DFT-r2SCAN predicts that Ga2IrSr [R-3m] has a first-neighbor distance r(Ir–Ga) of 2.54 Å and a first-neighbor distance r(Sr–Ga) of 3.29 Å.

DFT-r2SCAN gives Ir5HfY4 [P4/mmm] a first-neighbor distance r(Hf–Ir) of 2.80 Å and a first-neighbor distance r(Y–Ir) of 2.92 Å.

DFT-r2SCAN gives SnLa2SrC [P4/mmm] a first-neighbor distance r(La–C) of 2.60 Å, a first-neighbor distance r(Sr–C) of 2.67 Å and a first-neighbor distance r(Sr–Sn) of 3.68 Å.

DFT-r2SCAN predicts that NpPO4F [P21/c] has a first-neighbor distance r(P–O) of 1.51 Å, a first-neighbor distance r(Np–O) of 2.21 Å and a first-neighbor distance r(Np–F) of 2.24 Å.

r2SCAN+U+rVV10 gives Fe2I5Br [P1] a first-neighbor distance r(Fe–Br) of 2.30 Å and a first-neighbor distance r(Fe–I) of 2.49 Å.

DFT-r2SCAN predicts that PdCaGeO5 [C2/c] has a first-neighbor distance r(Ge–O) of 1.75 Å, a first-neighbor distance r(Pd–O) of 1.96 Å and a first-neighbor distance r(Ca–O) of 2.22 Å.

r2SCAN+rVV10 gives C10H16N4O7Zn [P-1] a first-neighbor distance r(N–H) of 1.01 Å, a first-neighbor distance r(H–C) of 1.08 Å, a first-neighbor distance r(C–O) of 1.24 Å, a d_NN(C–C) of 1.39 Å and a first-neighbor distance r(N–Zn) of 1.98 Å.

DFT-r2SCAN gives AuRu(SO4)2 [P-1] a first-neighbor distance r(S–O) of 1.46 Å, a first-neighbor distance r(Ru–O) of 2.03 Å and a first-neighbor distance r(Au–O) of 2.04 Å.

r2SCAN+rVV10 predicts that GaHf2Te [Cmcm] has a d_NN(Ga–Ga) of 2.43 Å, a first-neighbor distance r(Hf–Ga) of 2.69 Å and a first-neighbor distance r(Hf–Te) of 2.91 Å.

DFT-r2SCAN gives Sn2Al2Au7 [P-1] a first-neighbor distance r(Au–Al) of 2.59 Å and a first-neighbor distance r(Au–Sn) of 2.77 Å.

DFT-r2SCAN gives ordered Sr0.5Ca0.5Zn [Amm2] a d_NN(Zn–Zn) of 2.59 Å, a first-neighbor distance r(Ca–Zn) of 3.13 Å and a first-neighbor distance r(Sr–Zn) of 3.28 Å.

r2SCAN+rVV10 gives Ta2CrTe6 [C2/m] a first-neighbor distance r(Cr–Te) of 2.71 Å and a first-neighbor distance r(Ta–Te) of 2.71 Å.